{"compound": "MgNiPdIn", "space_group": "F-43m", "method": "r2SCAN meta-GGA", "atomic volume [Å³ per atom]": 15.6}
{"compound": "HfInS", "space_group": "P4/nmm", "method": "DFT (PBEsol)", "atomic volume [Å³ per atom]": 19.4}